DFT results

Ca$_2$Au$_3$Zn (space group No. 8); DFT (r2SCAN); N_3d(E$_F$) of Ca in states/(eV·Ca atom): 0.36; N_5d(E$_F$) of Au in states/(eV·Au atom): 0.047; N_3d(E$_F$) of Zn in states/(eV·Zn atom): 0.005
LaSnSb$_2$ (space group No. 129); r2SCAN+rVV10; N_5d(E$_F$) of La in states/(eV·La atom): 0.34; N_4f(E$_F$) of La in states/(eV·La atom): 0.13; N_5s(E$_F$) of Sn in states/(eV·Sn atom): 0.092; N_5p(E$_F$) of Sn in states/(eV·Sn atom): 0.40; N_5s(E$_F$) of Sb in states/(eV·Sb atom): 0.027; N_5p(E$_F$) of Sb in states/(eV·Sb atom): 0.54
CrMnFeGa (space group No. 119); DFT (r2SCAN); N_3d(E$_F$) of Cr in states/(eV·Cr atom): 0.68; N_3d(E$_F$) of Mn in states/(eV·Mn atom): 0.69; N_3d(E$_F$) of Fe in states/(eV·Fe atom): 1.09; N_4s(E$_F$) of Ga in states/(eV·Ga atom): 0.055; N_4p(E$_F$) of Ga in states/(eV·Ga atom): 0.36
HoB$_{12}$ (space group No. 225); DFT (r2SCAN); N_5d(E$_F$) of Ho in states/(eV·Ho atom): 0.21; N_2p(E$_F$) of B in states/(eV·B atom): 0.058
Co$_3$Ni$_4$Rh (space group No. 12); DFT (r2SCAN); N_3d(E$_F$) of Co in states/(eV·Co atom): 0.95; N_3d(E$_F$) of Ni in states/(eV·Ni atom): 0.85; N_4d(E$_F$) of Rh in states/(eV·Rh atom): 0.64
La$_2$MgGaS$_5$ (space group No. 36); DFT (r2SCAN); N_5d(E$_F$) of La in states/(eV·La atom): 0.37; N_4f(E$_F$) of La in states/(eV·La atom): 0.12; N_4s(E$_F$) of Ga in states/(eV·Ga atom): 0.24; N_4p(E$_F$) of Ga in states/(eV·Ga atom): 0.12; N_3p(E$_F$) of S in states/(eV·S atom): 0.043
Cu$_2$Ag$_3$Zn$_7$ (space group No. 10); DFT (r2SCAN); N_3d(E$_F$) of Cu in states/(eV·Cu atom): 0.055; N_4d(E$_F$) of Ag in states/(eV·Ag atom): 0.032; N_3d(E$_F$) of Zn in states/(eV·Zn atom): 0.004
ordered Zr$_{0.5}$Ti$_{0.5}$Cu$_2$ (space group No. 123); DFT (r2SCAN); N_4d(E$_F$) of Zr in states/(eV·Zr atom): 0.92; N_3d(E$_F$) of Ti in states/(eV·Ti atom): 0.67; N_3d(E$_F$) of Cu in states/(eV·Cu atom): 0.061
MgZrCoPt (space group No. 216); DFT (r2SCAN); N_4d(E$_F$) of Zr in states/(eV·Zr atom): 0.53; N_3d(E$_F$) of Co in states/(eV·Co atom): 0.18; N_5d(E$_F$) of Pt in states/(eV·Pt atom): 0.15
SrIn$_4$ (space group No. 63); DFT (r2SCAN); N_4d(E$_F$) of Sr in states/(eV·Sr atom): 0.50; N_5s(E$_F$) of In in states/(eV·In atom): 0.075; N_5p(E$_F$) of In in states/(eV·In atom): 0.40
Ca$_2$MgPd$_4$Sn$_3$ (space group No. 115); DFT (r2SCAN); N_3d(E$_F$) of Ca in states/(eV·Ca atom): 0.43; N_4d(E$_F$) of Pd in states/(eV·Pd atom): 0.26; N_5s(E$_F$) of Sn in states/(eV·Sn atom): 0.046; N_5p(E$_F$) of Sn in states/(eV·Sn atom): 0.71
PdAuZn$_2$ (space group No. 51); DFT (r2SCAN); N_4d(E$_F$) of Pd in states/(eV·Pd atom): 0.17; N_5d(E$_F$) of Au in states/(eV·Au atom): 0.058; N_3d(E$_F$) of Zn in states/(eV·Zn atom): 0.006
Ba$_2$Au$_5$Sb$_3$ (space group No. 72); r2SCAN+rVV10; N_5d(E$_F$) of Ba in states/(eV·Ba atom): 0.36; N_5d(E$_F$) of Au in states/(eV·Au atom): 0.092; N_5s(E$_F$) of Sb in states/(eV·Sb atom): 0.033; N_5p(E$_F$) of Sb in states/(eV·Sb atom): 0.43
Al9 Fe4 Si6 Tb1 (space group P4$_{2}$/nmc); DFT (r2SCAN); N_5d(E$_F$) of Tb in states/(eV·Tb atom): 0.069; N_3d(E$_F$) of Fe in states/(eV·Fe atom): 0.097; N_3p(E$_F$) of Al in states/(eV·Al atom): 0.016; N_3p(E$_F$) of Si in states/(eV·Si atom): 0.034
La$_3$Cu$_4$P$_4$ (space group No. 71); DFT (r2SCAN); N_5d(E$_F$) of La in states/(eV·La atom): 0.90; N_4f(E$_F$) of La in states/(eV·La atom): 0.096; N_3d(E$_F$) of Cu in states/(eV·Cu atom): 0.091; N_3p(E$_F$) of P in states/(eV·P atom): 0.18
Mg6Ag10Ga (space group P-31m); DFT (r2SCAN); N_4d(E$_F$) of Ag in states/(eV·Ag atom): 0.037; N_4s(E$_F$) of Ga in states/(eV·Ga atom): 0.067; N_4p(E$_F$) of Ga in states/(eV·Ga atom): 0.83
Ti$_2$NbIr$_5$ (space group No. 55); DFT (r2SCAN); N_3d(E$_F$) of Ti in states/(eV·Ti atom): 0.46; N_4d(E$_F$) of Nb in states/(eV·Nb atom): 0.75; N_5d(E$_F$) of Ir in states/(eV·Ir atom): 0.36
Fe$_2$PtAu (space group No. 47); DFT (r2SCAN); N_3d(E$_F$) of Fe in states/(eV·Fe atom): 0.61; N_5d(E$_F$) of Pt in states/(eV·Pt atom): 0.17; N_5d(E$_F$) of Au in states/(eV·Au atom): 0.12
Zr3Ru2Pt (space group P4/mmm); DFT (r2SCAN); N_4d(E$_F$) of Zr in states/(eV·Zr atom): 0.64; N_4d(E$_F$) of Ru in states/(eV·Ru atom): 0.39; N_5d(E$_F$) of Pt in states/(eV·Pt atom): 0.48
BaCaMg (space group No. 129); DFT (r2SCAN); N_5d(E$_F$) of Ba in states/(eV·Ba atom): 1.09; N_3d(E$_F$) of Ca in states/(eV·Ca atom): 0.61
ZrPtAu (space group Cmcm); DFT (r2SCAN); N_4d(E$_F$) of Zr in states/(eV·Zr atom): 0.51; N_5d(E$_F$) of Pt in states/(eV·Pt atom): 0.099; N_5d(E$_F$) of Au in states/(eV·Au atom): 0.037
Ru$_2$Rh$_6$Pt (space group No. 12); DFT (r2SCAN); N_4d(E$_F$) of Ru in states/(eV·Ru atom): 1.14; N_4d(E$_F$) of Rh in states/(eV·Rh atom): 1.02; N_5d(E$_F$) of Pt in states/(eV·Pt atom): 0.72
Ti$_4$GeN$_2$ (space group No. 63); DFT (r2SCAN); N_3d(E$_F$) of Ti in states/(eV·Ti atom): 0.72; N_4s(E$_F$) of Ge in states/(eV·Ge atom): 0.005; N_4p(E$_F$) of Ge in states/(eV·Ge atom): 0.12; N_2p(E$_F$) of N in states/(eV·N atom): 0.051
BaAg$_4$Zn$_2$ (space group No. 139); DFT (r2SCAN); N_5d(E$_F$) of Ba in states/(eV·Ba atom): 0.76; N_4d(E$_F$) of Ag in states/(eV·Ag atom): 0.029; N_3d(E$_F$) of Zn in states/(eV·Zn atom): 0.005
Y2MnIr3Ge4 (space group P-4m2); DFT (r2SCAN); N_4d(E$_F$) of Y in states/(eV·Y atom): 0.64; N_3d(E$_F$) of Mn in states/(eV·Mn atom): 0.55; N_5d(E$_F$) of Ir in states/(eV·Ir atom): 0.50; N_4s(E$_F$) of Ge in states/(eV·Ge atom): 0.029; N_4p(E$_F$) of Ge in states/(eV·Ge atom): 0.33
Ag$_3$(O$_2$)F$_2$ (space group No. 12); DFT (r2SCAN); N_4d(E$_F$) of Ag in states/(eV·Ag atom): 0.094; N_2p(E$_F$) of O in states/(eV·O atom): 0.39; N_2p(E$_F$) of F in states/(eV·F atom): 0.025
3R-NbSe$_2$ (space group No. 160); r2SCAN+rVV10; N_4d(E$_F$) of Nb in states/(eV·Nb atom): 0.82; N_4p(E$_F$) of Se in states/(eV·Se atom): 0.10
Sn$_3$AsTe$_2$ (space group No. 139); r2SCAN+rVV10; N_5s(E$_F$) of Sn in states/(eV·Sn atom): 0.21; N_5p(E$_F$) of Sn in states/(eV·Sn atom): 0.23; N_4s(E$_F$) of As in states/(eV·As atom): 0.032; N_4p(E$_F$) of As in states/(eV·As atom): 0.71; N_5s(E$_F$) of Te in states/(eV·Te atom): 0.023; N_5p(E$_F$) of Te in states/(eV·Te atom): 0.40
SrTaRuAs$_2$ (space group No. 119); DFT (r2SCAN); N_4d(E$_F$) of Sr in states/(eV·Sr atom): 0.17; N_5d(E$_F$) of Ta in states/(eV·Ta atom): 0.79; N_4d(E$_F$) of Ru in states/(eV·Ru atom): 1.09; N_4s(E$_F$) of As in states/(eV·As atom): 0.026; N_4p(E$_F$) of As in states/(eV·As atom): 0.19
Mg$_2$Pd$_6$BAs (space group No. 2); DFT (r2SCAN); N_4d(E$_F$) of Pd in states/(eV·Pd atom): 0.23; N_2p(E$_F$) of B in states/(eV·B atom): 0.32; N_4s(E$_F$) of As in states/(eV·As atom): 0.057; N_4p(E$_F$) of As in states/(eV·As atom): 0.64
Ba$_7$Al$_{13}$ (space group No. 164); DFT (r2SCAN); N_5d(E$_F$) of Ba in states/(eV·Ba atom): 0.39; N_3p(E$_F$) of Al in states/(eV·Al atom): 0.27
ScZnAlGe$_2$ (space group No. 156); DFT (r2SCAN); N_3d(E$_F$) of Sc in states/(eV·Sc atom): 0.39; N_3d(E$_F$) of Zn in states/(eV·Zn atom): 0.008; N_3p(E$_F$) of Al in states/(eV·Al atom): 0.059; N_4s(E$_F$) of Ge in states/(eV·Ge atom): 0.012; N_4p(E$_F$) of Ge in states/(eV·Ge atom): 0.10